First-principles data

| Compound | Space group | Method | Result |
|---|---|---|---|
| rhombohedral CsPu(SO4)2 | R-3, rhombohedral | r2SCAN+U | energy above the convex hull 0.0 meV per atom; crystal density 4.54 g/cm^3 |
| tetragonal BaPtCl4 | I-4m2, tetragonal | r2SCAN+rVV10 | energy above the convex hull 77 meV per atom; cohesive energy of the solid 4.02 eV per atom; crystal density 4.21 g/cm^3; E_form (SOC) -1.743 eV per atom |